First-principles data

Q: What does DFT (r2SCAN) give for Sc4AsS3 (space group Cmmm, No. 65)?
A: The reflectance (λ = 450 nm) is 20 %, the reflectance (λ = 550 nm) is 15 %, the reflectance (λ = 633 nm) is 28 % and the reflectance (λ = 650 nm) is 36 %.

Task: estimate the DFT (r2SCAN) result for Y8Ag2Ga (space group C2/m, No. 12).
Answer: elastic tensor component C46 -0.3 GPa

Q: What does DFT (r2SCAN) give for Y2ZrZn (space group P4/mmm, No. 123) (remark: The state that began with all its spins parallel has lost its moments, and lies 27 meV per spin above this order in r2SCAN, which is far less than parallel spins do in the model. So its spins don't follow the model, and none of these values can be relied on)?
A: The Néel temperature is 266 K, the molecular-field ordering temperature is 407 K, the Θ_CW is -333 K and the bandwidth of spin-wave excitations is 251 meV.

Task: estimate the r²SCAN+rVV10 with HSE06 band edges result for 1L-WSi2N4/1L-W0.5Mo0.5Te2 (remark: this method failed a lab check: barrier for holes).
Answer: VBM of the bottom layer relative to the top layer 0.844 eV

Q: What does r²SCAN with spin–orbit coupling give for electrons in α-zinc chloride?
A: The peak τ-scaled power factor σS²/τ at room temperature is 2.7 ×10¹⁰ W/(m K² s), the peak τ-scaled power factor σS²/τ at 600 K is 7.4 ×10¹⁰ W/(m K² s) and the peak τ-scaled power factor σS²/τ at 900 K is 13 ×10¹⁰ W/(m K² s).

Task: estimate the r²SCAN+U result for the (001) surface of NiV2Te2O10 (space group P-1) (ending in O over O and V).
Answer: specific surface energy 0.55 J/m2

Q: What does r²SCAN+rVV10 give for the CaMg2N2 (0001)/cubic GaN (110) interface?
A: The work per unit area to separate the interface into two free surfaces is 1.87 J/m2, the shortest interatomic distance across the interface is 1.99 Å and the interfacial dipole shift is -2.36 eV.

Q: What does DFT (r2SCAN) give for PuNi2GeH (space group Cmcm)?
A: The cell volume per atom is 13.4 Å^3/atom.

Q: What does r²SCAN+rVV10 give for rock-salt SnSb (space group Fm-3m)?
A: The DOS at E_F is 0.37 per eV per atom.

Task: estimate the DFT (r2SCAN) result for MgHgSi2As4 (space group I-4, No. 82) (300 K).
Answer: frequency at which the normalised accumulated lattice thermal conductivity for 100 nm crystallites reaches 50% 77 1/cm and frequency at which the normalised accumulated lattice thermal conductivity for 100 nm crystallites reaches 90% 140 1/cm

Q: What does DFT (r2SCAN) give for Ta2WZrC4 (space group Cmmm, No. 65) (fixed Ta2WTiC4 cell)?
A: The nearest-neighbor distance averaged over all atoms is 2.179 Å and the avg. NN distance at the Zr site (6 neighbors) is 2.247 Å.

Task: estimate the r²SCAN and r²SCAN+rVV10 result for silicon diselenide (space group P2_1/c, No. 14).
Answer: highest polar longitudinal optical phonon frequency 495 1/cm

Task: estimate the DFT (r2SCAN) result for BaZn5Ga7 (space group Imm2, No. 44).
Answer: unscreened plasma energy of the conduction electrons 6.18 eV, smallest principal Drude plasma energy ħω_p 5.88 eV, energy of the lowest plasmon mode 12.46 eV, −ε′/ε″ (633 nm) 1.1, α_s (opaque sample) 18 % and VLT (10 nm film) 11 %

Task: estimate the DFT (r2SCAN) result for Sc3MgIn2 (space group P4/mmm, No. 123).
Answer: ρλ along the c-axis 36.06 10⁻¹⁶ Ω m²

Task: estimate the r²SCAN+rVV10 result for CsZr8W60Bi8 (space group Cmmm, No. 65).
Answer: ΔE_f -0.04 eV per atom

Task: estimate the DFT (r2SCAN) result for orthorhombic barium metaniobate(201) surface (space group C222_1, No. 20).
Answer: specific surface energy 0.98 J/m2

Task: estimate the r²SCAN+U result for YCrTaO6 (space group P-31c, No. 163).
Answer: mean Bader charge on yttrium atoms 2.35 e, mean Bader charge on chromium atoms 2.10 e, mean Bader charge on tantalum atoms 3.01 e and mean Bader charge on oxygen atoms -1.24 e

Task: estimate the hybrid DFT (HSE06) result for MnTaNbO6 (space group P2_12_12, No. 18).
Answer: ΔE_f -2.71 eV per atom

Q: What does r²SCAN+rVV10 give for C12H10Mn2N4O10 (space group P2_1/c, No. 14)?
A: The energy above the convex hull is 176 meV atom⁻¹, the cohesive energy E_c is 5.17 eV per atom and the ρ is 2.10 g/cm^3.

Task: estimate the PET-OMat-S (machine-learned potential) result for Mg2La4TlGaN2 (space group I4/mmm, No. 139) (remark: doubtful: the cell and its end members may not have kept one structure).
Answer: mixing enthalpy with respect to P4/mmm MgLa2TlN and P4/mmm MgLa2GaN 3.565 meV atom⁻¹

Task: estimate the PET-OMAD-S (machine-learned potential) result for ordered SiSe1.5S0.5 (space group C2, No. 5).
Answer: B_0 22 GPa

Task: estimate the hybrid DFT (HSE06) result for Sc3Y2Al2N7 (space group R3m, No. 160).
Answer: ΔE_f -1.65 eV per atom

Task: estimate the DFT (r2SCAN) result for Sr6ScAl(BO3)6 (space group R-3, No. 148) (300 K).
Answer: lattice contribution to the thermal conductivity 2.9 W m⁻¹ K⁻¹, κ_lat without phonon-isotope scattering 2.9 W m⁻¹ K⁻¹, κ_L at 100 nm grain size 2.2 W m⁻¹ K⁻¹, phonon thermal diffusivity 1.2 mm²/s, volumetric specific heat at constant volume 2.35 MJ/(m³ K) and specific-heat-weighted anharmonic phonon linewidth in percent of frequency 2.0

Q: What does DFT (r2SCAN) give for Sr3YRhO6 (space group R-3c, No. 167) (300 K)?
A: The lattice contribution to the thermal conductivity is 6.0 W m⁻¹ K⁻¹, the κ_lat without phonon-isotope scattering is 6.0 W m⁻¹ K⁻¹, the κ_L at 100 nm grain size is 4.4 W m⁻¹ K⁻¹, the phonon thermal diffusivity is 2.5 mm²/s, the volumetric specific heat at constant volume is 2.42 MJ/(m³ K) and the specific-heat-weighted anharmonic phonon linewidth in percent of frequency is 1.6.